PaSc2Co2 (Immm) / r2SCAN / formation energy per atom: -0.27 eV atom⁻¹
ZrRhPdAl (I-4m2) / r2SCAN / formation energy per atom: -0.89 eV atom⁻¹
Na2Zn7Al (P-4m2) / SevenNet-0 (machine-learned potential) / formation energy per atom: -0.01 eV atom⁻¹
defect chalcopyrite HgIn2Te4 (I-4) / r2SCAN / formation energy per atom: -0.41 eV atom⁻¹
Pd5CuTe (P4/mmm) / r2SCAN / formation energy per atom: -0.19 eV atom⁻¹
Sr2ScCrAsO3 (P4/nmm) / r2SCAN / formation energy per atom: -2.58 eV atom⁻¹
CsGeO6I (P312) / PBEsol+D3 / formation energy per atom: -1.17 eV atom⁻¹
CsCuPS3 (P21/c) / r²SCAN+rVV10 / formation energy per atom: -0.79 eV atom⁻¹